Computed values

r²SCAN run on Ga₈InRu₃Ho₃ (Pm-3m) (remark: 4f moments left out) finished: total spin moment = 0.00 μB/formula unit
GGA-PBEsol run on InNiRhMn (Pmmm) (remark: another spin order may be lower) finished: total spin moment = 4.57 μB/formula unit
LDA run on D022-ordered Ni₃Cr finished: total spin moment = 0.00 μB/formula unit
r2SCAN+rVV10 run on PtIrHfScSb₂ (P3m1) finished: total spin moment = 0.00 μB/formula unit
HSE run on NiBaF₄ (Cmc2₁) finished: total spin moment = 0.00 μB/formula unit
r²SCAN run on Dy₂SiTe (I4₁/amd) (remark: 4f moments left out) finished: total spin moment = 0.00 μB/formula unit
r2SCAN+rVV10 run on CuRbBr₃Cl (C2) finished: total spin moment = 0.00 μB/formula unit
r2SCAN+rVV10 run on GeV₃OS₄ (C2/m) finished: total spin moment = 0.00 μB/formula unit
r2SCAN+U run on Mo₇VCa₈O₃₂ (P-4) (remark: the magnetic order is undecided) finished: total spin moment = 1.00 μB/formula unit
r²SCAN run on LiMn2RuO6 (R3) finished: total spin moment = 1.0 μB/formula unit
r²SCAN run on Zn2GeS4 (I-42m) finished: total spin moment = 0.00 μB/formula unit
r2SCAN+rVV10 run on Cu₃ThLaBaSb₄ (Cc) finished: total spin moment = 0.00 μB/formula unit